Simulation summary

Calculations on orthorhombic Ca<sub>3</sub>C<sub>3</sub>Br<sub>2</sub> [Cmcm] with DFT-r2SCAN yield an effective mass of electrons of 0.64 m₀.
Calculations on monoclinic CrMg<sub>5</sub>S<sub>6</sub> [C2/m] with DFT-r2SCAN yield an effective mass of electrons of 5.60 m₀.
With HSE06+D3, we obtain for orthorhombic GeH<sub>3</sub>Cl [Cmc2<sub>1</sub>] (-1% isotropic strain within the (001) plane) an effective mass of electrons of 0.56 m₀.
With r2SCAN+rVV10, we obtain for triclinic C<sub>12</sub>H<sub>12</sub>I<sub>3</sub>N<sub>2</sub>Sb [P-1] an effective mass of electrons of 2.30 m₀.